DFT results

HSE run on Sn2BaIF5 in Pmma, #51 finished: computed minimum direct band gap = 3.39 eV, computed band gap with SOC = 3.21 eV, computed minimum direct band gap with spin-orbit coupling = 3.21 eV
HSE run on C14H12Cl2Cu2N6 in C2/c, #15 finished: computed minimum direct band gap = 2.64 eV, computed band gap with SOC = 2.40 eV
r²SCAN run on SnTiO4 in I-4m2, #119 finished: computed minimum direct band gap = 3.13 eV, computed band gap with SOC = 2.77 eV
HSE run on Cs3P6N11 in P4_132, #213 finished: computed minimum direct band gap = 5.49 eV, computed band gap with SOC = 5.49 eV
GW (G0W0@r²SCAN) run on Bi6SeO12 in R-3 finished: computed minimum direct band gap = 3.50 eV, Z(VBM) = 0.76, QP renormalization factor Z_CBM = 0.79, computed band gap with SOC = 3.17 eV, computed minimum direct band gap with spin-orbit coupling = 3.37 eV
HSE run on ordered CdTe0.2S0.8 in R3m, #160 finished: computed minimum direct band gap = 0.62 eV, computed band gap with SOC = 0.30 eV, computed minimum direct band gap with spin-orbit coupling = 0.30 eV; vs lab value: CdTe0.2S0.8 (alloy): optical gap 2.0 eV (film, direct allowed transition, Tauc plot); CdTe0.2S0.8 (alloy, wurtzite, P63mc): optical gap 2.0 eV (film, direct allowed transition, optical transmission)
HSEsol run on FeOCl in Pmmn, #59 finished: computed minimum direct band gap = 3.24 eV
HSE run on CaTeO4 in P2/c finished: computed minimum direct band gap = 3.83 eV, computed band gap with SOC = 3.84 eV, computed minimum direct band gap with spin-orbit coupling = 3.84 eV
HSE run on Th2NaCs3S6 in C2/m, #12 finished: computed minimum direct band gap = 3.73 eV, computed band gap with SOC = 3.65 eV, computed minimum direct band gap with spin-orbit coupling = 3.70 eV
HSE run on SrTl2O2 in R-3m, #166 finished: computed minimum direct band gap = 2.62 eV, computed band gap with SOC = 2.33 eV, computed minimum direct band gap with spin-orbit coupling = 2.55 eV
HSE run on CaPo in Fm-3m finished: computed minimum direct band gap = 2.48 eV
HSE run on BaZnCm2S5 in I4/mcm, #140 finished: computed minimum direct band gap = 2.30 eV, computed band gap with SOC = 2.26 eV